{"formula": "Ge₃Rh₂Te₃", "sg": "No. 2", "xc": "r2SCAN+rVV10", "crystal density [g/cm³]": 7.37, "decomposition energy (negative if stable) [meV per atom]": 103, "cohesion energy [eV atom⁻¹]": 4.24, "density of states at the Fermi energy [per eV per atom]": 0.08}
{"formula": "AgAsSc₂Se₂", "sg": "No. 119", "case": "+2% [100] uniaxial strain", "xc": "optB86b-vdW", "computed E_g (direct) [eV]": 1.430}
{"formula": "AlNO₂Zn₂", "sg": "No. 36", "xc": "r2SCANh, of the electrons alone, at long wavelengths", "birefringence magnitude": 0.016, "index of refraction (n)": 1.978}
{"formula": "Bi₄HfTi₄", "sg": "No. 87", "xc": "DFT (r2SCAN)", "average Bader volume of Hf [Å³]": 19.4, "average Bader volume of Ti [Å³]": 13.7, "average Bader volume of Bi [Å³]": 36.3}
{"formula": "Au₄Ga₂Zr", "sg": "No. 166", "xc": "DFT (r2SCAN)", "EFG V_zz (Zr) [×10²¹ V/m²]": -3.19, "Zr quadrupolar asymmetry parameter η_Q": 0.00, "magnitude of e²qQ/h at the Zr site [MHz]": 13.6, "highest ν_NQR(Zr) [MHz]": 4.07, "EFG V_zz (Ga) [×10²¹ V/m²]": 2.66, "Ga quadrupolar asymmetry parameter η_Q": 0.00}
{"formula": "body-centered cubic gold", "case": "Cr(Au) center, Cr doping level: 12.5%", "xc": "DFT (LDA)", "N(E) within ~0.4 eV of E_F [states/eV per atom]": 0.385, "spin polarisation near the Fermi level [%]": 39.64, "total spin moment m_s of the cell [Bohr magnetons]": 4.145, "maximum atom-resolved spin moment [Bohr magnetons]": 3.363}
{"formula": "CoRhCl6", "sg": "R-3", "case": "at 12 GPa", "xc": "MN12-SX", "computed bandgap [eV]": 2.17}
{"formula": "GaGeSr₂", "sg": "No. 11", "xc": "DFT (r2SCAN)", "shear modulus μ [GPa]": 28.9, "modulus of elasticity in tension [GPa]": 69.2, "Poisson's coefficient ν": 0.20, "crystal density [g/cm³]": 4.42, "bulk modulus under hydrostatic loading [GPa]": 38.1, "A^U": 0.15}
{"formula": "CaPd4AlSn2", "sg": "R-3m", "xc": "DFT (r2SCAN)", "ε_2 at 0.5 eV excluding the intraband (Drude) term": 39, "ε_2 at 0.75 eV excluding the intraband (Drude) term": 22, "ε_2 at 1 eV excluding the intraband (Drude) term": 17, "ε_2 at 1.25 eV excluding the intraband (Drude) term": 13, "ε_2 at 1.5 eV excluding the intraband (Drude) term": 11, "ε_2 at 2 eV excluding the intraband (Drude) term": 11}
{"formula": "C₂PaPr", "sg": "No. 166", "xc": "hybrid DFT (HSE06)", "remark": "4f levels left out", "computed bandgap [eV]": 0.00}
{"formula": "LaP₅Y₄", "sg": "No. 71", "case": "(001) surface plane, film thickness 10.0 Å", "xc": "r2SCAN+SOC", "surface energy σ [J/m^2]": 1.62}
{"formula": "Pd₃SiSr₄", "sg": "No. 25", "xc": "DFT (r2SCAN)", "reflectivity at 450 nm [%]": 38, "reflectivity at 550 nm [%]": 49, "reflectivity at 633 nm [%]": 48, "reflectivity at 650 nm [%]": 48}